First-principles data

Calculations on Na2Mg2Fe2S3O24Se3 in R3 with r2SCAN+U yield a volume of the conventional unit cell (hexagonal axes, 108 atoms) of 1448 Å³. Calculations on AsNbSe4 in Cmmm with PBE yield a volume of the conventional unit cell (12 atoms) of 302.0 Å³ and a volume per atom of 25.16 Å³. Calculations on PtS2Cl2 in C2/m with PET-MAD-S 1.6+D3(BJ) (machine-learned potential) yield a volume of the conventional unit cell (10 atoms) of 207.3 Å³. With PET-MAD-S 1.6+D3(BJ) (machine-learned potential), we obtain for AlTaO4 (aluminum orthotantalate) in P1 a volume of the conventional unit cell of 242.5 Å³, a number of atoms in the cell of 24 and a volume per atom of 10.11 Å³. With EAM (force field), we obtain for CsCl-type nickel monoaluminide a volume of the conventional unit cell (Z = 1) of 22.71 Å³. Calculations on InMgRbBr6 in P312 with r2SCAN+D3(BJ)-ATM yield a volume of the conventional unit cell of 313.4 Å³ and a number of formula units Z of 1. With r2SCAN, we obtain for Al7Rh in Fm-3m a volume of the conventional unit cell (Z = 4) of 481.9 Å³. With PBEsol, we obtain for Pt6WCr in P-6m2 a volume of the conventional unit cell (8 atoms) of 118.3 Å³. With PBE, we obtain for CaAg4SrO4 in C2 a volume of the conventional unit cell of 378.1 Å³ and a number of formula units Z of 2. Calculations on RhPtMo6 in Pm-3 with SCAN+rVV10 yield a volume of the conventional unit cell (8 atoms) of 120.9 Å³. With r2SCAN+U, we obtain for CeTaO4 (cerium orthotantalate) in I41/a a volume of the conventional unit cell (24 atoms) of 332.2 Å³. Calculations on CuZr6Se2 in P-62m with r2SCAN yield a volume of the conventional unit cell of 177.3 Å³ and a number of atoms in the cell of 9. Calculations on Ni2RbCs3O4 in Amm2 with r2SCAN yield a volume of the conventional unit cell of 508.9 Å³ and a number of formula units Z of 2. With PBE, we obtain for LaPbNaI3Br3 in P3 a volume of the conventional unit cell (9 atoms) of 367.4 Å³. With r2SCAN, we obtain for SrGeTeS in P21/m a volume of the conventional unit cell (16 atoms) of 448.8 Å³. With PBE, we obtain for Zn9Cr2Si3 in P-3m1 a volume of the conventional unit cell of 208.6 Å³ and a number of atoms in the cell of 14.